Computed values

hybrid DFT (HSE06) predicts that an Au atom occupying an Ag lattice site in orthorhombic NbMo5PtAg intermetallic [Pmm2] (1 in 4) has a substitutional energy of -1.07 eV.
DFT (r2SCAN) gives orthorhombic NiRh5Ir6 intermetallic [Immm] a worst-axis ρ_0λ of 6.62 ×10⁻¹⁶ Ω m² and a spin polarization P of the electric current of -33 %.
DFT (r2SCAN) predicts that tetragonal FeCo3Al4 intermetallic [P4/mmm] has a real part of the dielectric function at 633 nm of 2.7 and an Im(ε) at 633 nm of 21.
hybrid DFT (HSE06) predicts that monoclinic BaV(AsO4)2 [C2/m] has a theoretical band gap E_g of 3.05 eV.
DFT (r2SCAN) gives LaSc2Zr [Pmmm] a L* (CIELAB colour) of 80, a CIELAB a* of 1, a CIELAB yellow-blue coordinate b* of 1 and a C*_ab of 2.
r²SCAN shifted to the HSE06 gap gives orthorhombic BaAsF5 [Pbcm] a zero-frequency electronic refractive index of 1.57, an ε_inf of 2.46, a refractive index at a wavelength of 589 nm of 1.58, a zero-frequency electronic birefringence Δn(0) of 0.050, a birefringence Δn at 589 nm of 0.052 and a ν_d of 53.
r²SCAN with HSE06 band edges gives N on As's site in Hf2RhIrAs2 [Pm] (site 1b at 0.12 0.5 0.88) a number of unpaired electrons in the 0 charge state of 0.00 and a number of unpaired electrons in the -1 charge state of 1.
TPSS gives AgCu2GaS4 [Pmn21] (-3% uniaxial strain along [001]) a D(E) averaged from about 0.4 eV below to about 0.4 eV above E_F of 0.688 states/eV per atom.